{"compound": "La2ScAg", "space_group": "P4mm", "method": "PET-OMAD-S (machine-learned potential)", "unit-cell volume [Å³]": 108.0, "number of formula units Z": 1}
{"compound": "Cd7HgS8", "space_group": "P3m1", "method": "Stillinger-Weber (force field)", "unit-cell volume [Å³]": 397.9, "number of formula units Z": 1}
{"compound": "ScTiRe2", "space_group": "Fm-3m", "method": "PBE", "unit-cell volume [Å³]": 257.1, "number of atoms in the cell": 16, "volume per atom [Å³]": 16.07}
{"compound": "Mg4CuAl", "space_group": "I422", "method": "r²SCAN", "unit-cell volume (Z = 2) [Å³]": 231.5}
{"compound": "TiIr2Ga", "space_group": "I4/mmm", "method": "r²SCAN", "unit-cell volume [Å³]": 114.5, "number of formula units Z": 2}
{"compound": "ordered CaAuSb0.5P0.5", "space_group": "P3m1", "method": "r²SCAN", "unit-cell volume (6 atoms) [Å³]": 139.6}
{"compound": "Fe2CoGa", "space_group": "F-43m", "method": "AM05", "unit-cell volume [Å³]": 178.5, "number of atoms in the cell": 16}
{"compound": "LaSi2TaO8", "space_group": "I-4m2", "method": "MACE-MPA-0 (machine-learned potential)", "unit-cell volume [Å³]": 290.4, "number of atoms in the cell": 24}
{"compound": "GeSb2S2Te2", "space_group": "Imm2", "method": "r²SCAN", "unit-cell volume (Z = 2) [Å³]": 426.6}
{"compound": "W2TiS5Te", "space_group": "Cm", "method": "vdW-DF2", "unit-cell volume [Å³]": 406.6, "number of atoms in the cell": 18}
{"compound": "ordered LaIn0.25Ga0.75O3", "space_group": "P-1", "method": "PBEsol", "unit-cell volume [Å³]": 247.0, "number of atoms in the cell": 20}
{"compound": "RbScSSe", "space_group": "R3m", "method": "PBEsol", "unit-cell volume (hexagonal axes) [Å³]": 300.8, "number of atoms in the cell": 12}
{"compound": "In2TeS4", "space_group": "C2/m", "method": "LDA", "unit-cell volume (14 atoms) [Å³]": 334.2}
{"compound": "Ta2Rh3Au", "space_group": "Pm", "method": "r²SCAN", "unit-cell volume (Z = 1) [Å³]": 93.49}
{"compound": "Pd7In5", "space_group": "C2/m", "method": "r²SCAN", "unit-cell volume (Z = 2) [Å³]": 427.2}
{"compound": "TlKS", "space_group": "Pnma", "method": "PBEsol", "unit-cell volume [Å³]": 348.6, "number of atoms in the cell": 12}
{"compound": "Zr3PtPdNiGa3", "space_group": "P-62m", "method": "MACE-MPA-0 (machine-learned potential)", "unit-cell volume [Å³]": 309.5, "number of formula units Z": 2}
{"compound": "C16H8Te3", "space_group": "P212121", "method": "rVV10", "unit-cell volume (108 atoms) [Å³]": 1439}
{"compound": "La2N2S", "space_group": "C2/c", "method": "r²SCAN", "unit-cell volume (Z = 4) [Å³]": 382.6, "volume per atom [Å³]": 19.13}
{"compound": "CaAcBiTe", "space_group": "R3m", "method": "r2SCAN+rVV10", "unit-cell volume (hexagonal axes) [Å³]": 439.4, "number of formula units Z": 3}
{"compound": "LiAgBi2Se4", "space_group": "P2/m", "method": "r²SCAN", "unit-cell volume (8 atoms) [Å³]": 197.0}
{"compound": "La2AuCu", "space_group": "Pmn21", "method": "r2SCAN+rVV10", "unit-cell volume (Z = 2) [Å³]": 207.3}
{"compound": "Nb2Mn3Ru", "space_group": "P63/mmc", "method": "r²SCAN", "unit-cell volume [Å³]": 177.4, "number of formula units Z": 2, "volume per atom [Å³]": 14.78}
{"compound": "B2 MgLa", "space_group": "Pm-3m", "method": "r²SCAN", "unit-cell volume [Å³]": 62.88, "number of formula units Z": 1}